DFT results

compound	space group	functional	result
Be2Zn5S5Se2	R3m, rhombohedral	PET-OMat-S (machine-learned potential)	unit cell volume (hexagonal axes) 818.3 Å³; number of formula units Z 3; volume per atom 19.48 Å³
Mn2CoGe3	Cmmm	r²SCAN	volume of the unit cell (Z = 2) 177.4 Å³
ScZnIn	Imm2, orthorhombic	r²SCAN	volume of the conventional unit cell 240.5 Å³; number of formula units Z 4; volume per atom 20.04 Å³
Th2S2SeH2	R-3m	PET-OMat-S+D3(BJ) (machine-learned potential)	unit cell volume (hexagonal axes) 416.9 Å³; number of formula units Z 3
BaZrAu2Ga2	Amm2, orthorhombic	r²SCAN	volume of the unit cell (Z = 2) 276.6 Å³
AlIn3O6	R-3	MACE-MPA-0 (machine-learned potential)	unit-cell volume (hexagonal axes) 723.4 Å³; number of formula units Z 6; volume per atom 12.06 Å³
CsMn4AlAs4	I-4m2	r²SCAN+rVV10	cell volume V 459.8 Å³; number of formula units Z 2; volume per atom 22.99 Å³
RbAg2ZnF5	Immm	r²SCAN	unit cell volume (Z = 2) 272.9 Å³
CsPbZrF7	C2/m, monoclinic	r²SCAN	cell volume V (Z = 4) 748.8 Å³; volume per atom 18.72 Å³
Al2B3P4Sb	R3m	SOGGA	conventional cell volume (hexagonal axes, 30 atoms) 483.8 Å³
CuCr2O7	C2/c, monoclinic	r²SCAN+U	volume of the conventional unit cell (Z = 4) 623.6 Å³
CaPd2As2	I4/mmm	GGA-PBE	cell volume 194.6 Å³; number of atoms in the cell 10
Ga2Te2S	Cc, monoclinic	GGA-PBE	unit cell volume (Z = 4) 608.0 Å³
PtPd3Te2Se6	P1	PET-OMAD-S (machine-learned potential)	cell volume (12 atoms) 245.9 Å³; volume per atom 20.49 Å³
HoCoC	P42/mmc	r²SCAN	unit cell volume (6 atoms) 90.30 Å³; volume per atom 15.05 Å³
ZnSiCS	R3m	PBE+D3(BJ)	cell volume (hexagonal axes) 185.0 Å³; number of atoms in the cell 12; volume per atom 15.41 Å³